First-principles data

[r²SCAN] VNiPt3 (C2/c, monoclinic): largest spin moment within a sphere = 1.11 μB
[r²SCAN] Ti8MnPd3 (P4/mmm, tetragonal): mean Bader charge (Ti) = 0.75 e, mean Bader charge (Mn) = -1.13 e, mean Bader charge (Pd) = -1.50 e
[r²SCAN] HfZrBi (I4mm): sizes of spin moments (with spin-orbit coupling, Zr) = 0.19 μB
[r²SCAN] KEuW2O8 (C2/c, monoclinic): electron density of states mass = 16 m_e, effective density of conduction states at 300 K = 1.6e+21 per cm³, distance to the next conduction band of its spin = 0.02 eV, hole mass = 9.1 m_e, hole density of states mass = 6.9 m_e, effective density of valence states at 300 K = 4.5e+20 per cm³
[r²SCAN] Cs4PoO5 (I4, tetragonal): volume = 24.7 Å³ per atom
[r²SCAN+rVV10] amorphous Ta35La34Hf31 oxide (remark: a learned potential made the glass): density = 7.73 g/cm³
[r²SCAN] Hf4Ti2C3P3 (C2/c, monoclinic): states at the Fermi level = 0.46 per eV per atom
[r²SCAN] Na2NpVO6 (C2/m, monoclinic): electron density of states mass = 3.0 m_e, effective density of conduction states at 300 K = 1.3e+20 per cm³, distance to the next conduction band of its spin = 0.08 eV, hole mass = 8.8 m_e, hole density of states mass = 14 m_e, effective density of valence states at 300 K = 1.2e+21 per cm³
[r²SCAN] TaNi4Pt (F-43m, cubic): calculated band gap = 0.00 eV
[r²SCAN] Rh3Zn2Si2 (R-3m, rhombohedral): elastic constant (C11) = 287 GPa, elastic constant (C12) = 163 GPa, elastic constant (C13) = 122 GPa, elastic constant (C33) = 233 GPa, elastic constant (C44) = 47.5 GPa, elastic constant (C14) = -2.7 GPa
[HSE] rhombohedral YOF, V_F (remark: further charges may be stable): zero phonon line (hole capture at charge 0) = 5.28 eV, relaxation energy (hole capture at charge 0) = 1.59 eV, mean phonon energy (hole capture at charge 0) = 43 meV, lower bound on the Huang Rhys factor (hole capture at charge 0) = 36.7, classical barrier to nonradiative capture (hole capture at charge 0) = 2.13 eV, emission peak if radiative (hole capture at charge 0) = 3.69 eV
[HSE] AuInSn (P2/m, monoclinic): volume = 23.2 Å³ per atom